DFT results

w-boron monoarsenide by GFN1-xTB (tight binding) -> conventional cell volume 52.26 Å³, number of formula units Z 2
gallium monophosphide (P-6m2, hexagonal) by GGA-PBEsol -> unit cell volume (2 atoms) 34.66 Å³, volume per atom 17.33 Å³
ScTiCu4Al2 (I41/amd, tetragonal) by MACE-MPA-0 (machine-learned potential) -> unit cell volume 458.1 Å³, number of formula units Z 4, volume per atom 14.32 Å³
CdHg4S5 (R3m, rhombohedral) by Stillinger-Weber (force field) -> volume of the conventional unit cell (hexagonal axes) 752.0 Å³, number of atoms in the cell 30
LaTaO4 (P21/c) by r²SCAN -> volume of the unit cell 636.0 Å³, number of formula units Z 8
HfNbN2 (C2/m, monoclinic) by PET-OMat-S (machine-learned potential) -> volume of the conventional unit cell (Z = 4) 180.7 Å³
Sr2CuZn (R3m, rhombohedral) by HSE06+D3(BJ) -> volume of the unit cell (hexagonal axes, 12 atoms) 374.3 Å³
CdNiFe4O8 (R3m, rhombohedral) by r²SCAN+U -> unit-cell volume (hexagonal axes) 470.4 Å³, number of formula units Z 3
TlAlO3 (Pnma) by r²SCAN -> volume of the conventional unit cell 206.8 Å³, number of formula units Z 4
alpha-strontium metasilicate by r²SCAN -> unit-cell volume (60 atoms) 894.0 Å³
NaAuC2 (P4/mmm, tetragonal) by r²SCAN -> unit cell volume (4 atoms) 71.96 Å³
AuAg2Sn (I-4m2, tetragonal) by r²SCAN -> cell volume V 151.5 Å³, number of formula units Z 2
KSc(SO4)2 (P-3, trigonal) by r²SCAN+rVV10 -> unit cell volume (Z = 1) 163.9 Å³
TaVC (P3m1, trigonal) by GGA-PBE -> unit cell volume (Z = 1) 37.68 Å³
Cu3AuZn (C2/c) by HSE -> volume of the unit cell (Z = 4) 272.1 Å³
SiC (C2/m) by PET-OMat-S (machine-learned potential) -> cell volume V 175.0 Å³, number of atoms in the cell 16, volume per atom 10.94 Å³
Au3In4Sn (P4mm) by PET-OMat-S (machine-learned potential) -> unit cell volume (Z = 1) 187.4 Å³
potassium dichloroargentate(I) (R-3m, rhombohedral) by r²SCAN -> unit cell volume (hexagonal axes, Z = 3) 438.9 Å³
Li2BaCd2Ge2 (R-3m, rhombohedral) by CHGNet 0.3.0 (machine-learned potential) -> unit-cell volume (hexagonal axes) 498.0 Å³, number of atoms in the cell 21
Ta2RhZn (C2/m) by r²SCAN -> unit cell volume (Z = 10) 626.4 Å³, volume per atom 15.66 Å³
In2SeS (Pmn21, orthorhombic) by r²SCAN -> conventional cell volume 211.2 Å³, number of formula units Z 2
Hg2CdO2 (C2/m, monoclinic) by r²SCAN -> unit-cell volume (10 atoms) 172.1 Å³
FeRh9Ga2 (P4/mmm, tetragonal) by r²SCAN -> unit cell volume (Z = 1) 163.9 Å³
MnNi2Al3 (P4/mmm, tetragonal) by r²SCAN -> cell volume (6 atoms) 74.64 Å³
Hf5N2 (C2/c) by r²SCAN -> volume of the conventional unit cell (28 atoms) 461.2 Å³
Sc2PTe (R3m, rhombohedral) by r²SCAN -> volume of the unit cell (hexagonal axes, 12 atoms) 263.3 Å³
Cd4SSe3 (Cm, monoclinic) by GGA-PBEsol -> cell volume 435.8 Å³, number of formula units Z 2, volume per atom 27.24 Å³
CaPtSi (P21/c, monoclinic) by r²SCAN -> volume of the conventional unit cell (12 atoms) 238.7 Å³
Ga4AlPAs4 (R3m, rhombohedral) by GFN1-xTB (tight binding) -> unit cell volume (hexagonal axes, 30 atoms) 696.1 Å³
CaAu2GeS4 (I222, orthorhombic) by GGA-PBEsol -> cell volume (Z = 2) 363.0 Å³
zinc diphosphide (Pna21, orthorhombic) by GGA-PBEsol -> conventional cell volume (Z = 4) 231.9 Å³, volume per atom 19.33 Å³
EuCa2Sn4 (Immm, orthorhombic) by MACE-MPA-0 (machine-learned potential) -> unit cell volume 431.8 Å³, number of atoms in the cell 14, volume per atom 30.85 Å³